{"compound": "Ag1 In1 Mo1 O5", "space_group": "C2/c, No. 15", "method": "r2SCAN", "Ag 4d orbital occupancy per atom": 9.9, "occupied Ag 4d band centre relative to the VBM [eV]": -1.55, "In 5s orbital occupancy per atom": 0.5, "occupied In 5s band centre relative to the VBM [eV]": -5.53, "In 5p orbital occupancy per atom": 0.7, "occupied In 5p band centre relative to the VBM [eV]": -4.26}
{"compound": "B2 MgAu", "space_group": "Pm-3m", "system": "(111) surface", "method": "r2SCAN", "work function Φ [eV]": 3.94}
{"compound": "Cs1 O7 Sb1 Zn4", "space_group": "P6_3mc, No. 186", "method": "HSE06", "calculated band gap [eV]": 2.75}
{"compound": "Hf5 Pd1 Sn3", "space_group": "P6_3/mcm, No. 193", "method": "r2SCAN", "d_NN(Hf–Pd) [angstrom]": 2.76, "Hf–Hf nearest-neighbor distance [angstrom]": 2.90, "d_NN(Hf–Sn) [angstrom]": 2.95}
{"compound": "Pt1 Sb1 Si1", "space_group": "Pbca, No. 61", "method": "r2SCAN with spin–orbit coupling", "remark": "The undoped crystal's own electrons and holes change the coefficient by 10 μV/K or more up to 10¹⁸ per cm³ at 300 K, up to 10¹⁹ at 600 K and up to 10²⁰ at 900 K, and the second set's often at heavier doping and lower temperature too. Those values hang on the gap, and on giving electrons and holes the same relaxation time. HSE06 gives these bands a gap of 0.40 eV", "intrinsic Seebeck coefficient along the c axis at 300 K [uV/K]": 428, "intrinsic Seebeck coefficient along the c axis at 600 K [uV/K]": 290, "intrinsic Seebeck coefficient along the c axis at 900 K [uV/K]": 189}
{"compound": "La2 Na3 S6 Sm1", "space_group": "C2/m, No. 12", "method": "r2SCAN+rVV10", "effective mass of holes along c* [mₑ]": 0.99, "a-axis hole effective mass [mₑ]": 2.3, "effective hole mass parallel to b [mₑ]": 2.3}
{"compound": "cubic BP", "system": "shear strain of +1.5% between the [110] and [001] directions", "method": "r2SCAN", "energy difference ΔE with respect to the unstrained lattice [meV/atom]": 1.617, "shear stress τ [GPa]": 2.960}
{"compound": "SnB2ZrO6", "space_group": "R-3", "method": "r2SCAN", "E_f [eV/atom]": -2.66}
{"compound": "PbCmV2O8", "space_group": "I-4m2, No. 119", "method": "r2SCAN", "calculated energy gap including spin-orbit interaction [eV]": 0.00}
{"compound": "B2 Fe3 U1", "space_group": "P6/mmm, No. 191", "system": "under biaxial strain of +4.5% in the (0001) plane", "method": "r2SCAN", "remark": "without LO-TO splitting", "highest phonon wavenumber at q = 0 (without LO–TO splitting) [cm⁻¹]": 647}
{"compound": "Co1 N2 Zr4", "space_group": "Cmcm, No. 63", "method": "r2SCAN", "EFG V_zz (Co) [×10²¹ V/m²]": 7.09, "(V_xx − V_yy)/V_zz at the Co site": 0.74, "Co NQCC (absolute value) [MHz]": 72.0, "Co NQR frequency ν_NQR (highest line) [MHz]": 14.5, "EFG V_zz (N) [×10²¹ V/m²]": -0.35, "(V_xx − V_yy)/V_zz at the N site": 0.09}
{"compound": "Ca2FeTeO6", "space_group": "P-1", "method": "r2SCAN+U", "mean net atomic charge of Ca from Bader analysis [e]": 1.62, "mean net atomic charge of Fe from Bader analysis [e]": 1.51, "mean net atomic charge of Te from Bader analysis [e]": 3.41, "mean net atomic charge of O from Bader analysis [e]": -1.36}
{"compound": "Mg1 Ni2 O4", "space_group": "I4_1/amd, No. 141", "method": "r2SCAN+U", "magnetization [T]": 0.33}
{"compound": "melt-quenched amorphous Zn0.8Ga0.2O1.1", "method": "r2SCAN+rVV10", "remark": "a learned potential made the glass", "density [g cm⁻³]": 5.37}
{"compound": "Cr1 Na1 S1 Se1", "space_group": "R3m, No. 160", "system": "300 K", "method": "r2SCAN", "κ_L ∥ a (within one 100 nm grain) [W/mK]": 6.8, "κ_L along b in a single 100 nm grain [W/mK]": 6.8, "intragrain lattice thermal conductivity along c for a grain size of 100 nm [W/mK]": 1.6}
{"compound": "Ga1 P1 S1 Zn1", "space_group": "R3m, No. 160", "system": "electron carriers", "method": "HSE06 with spin–orbit coupling", "maximum S²σ/τ at 300 K for abs(S) ≥ 100 μV/K [×10¹⁰ W/(m K² s)]": 9.5, "maximum S²σ/τ at 600 K for abs(S) ≥ 100 μV/K [×10¹⁰ W/(m K² s)]": 37}